Simulation summary

With r²SCAN shifted to the HSE06 gap, we obtain for IrCoV2Si2 (Pm) a refractive index at long wavelengths of 4.56, an electronic permittivity of 20.8, a refractive index at 589 nm of 7.10, a birefringence at long wavelengths of 0.053, a birefringence at 589 nm of 0.169 and an onset of direct absorption at 1 per μm of 1.64 eV.
With DFT-r2SCAN, we obtain for PdNiCa (Imma) a shear modulus of 43.6 GPa, a Young's modulus of 115 GPa, a Poisson ratio of 0.31, a density of 6.73 g/cm³, a hydrostatic bulk modulus of 103 GPa and a universal anisotropy index of 0.23.